Co2CuFeO5 (#63)
functional: r2SCAN+U
cell volume V (36 atoms): 395.6 Å³

BGa4N5 (#115)
functional: r2SCAN
cell volume: 117.2 Å³
number of atoms in the cell: 10
volume per atom: 11.72 Å³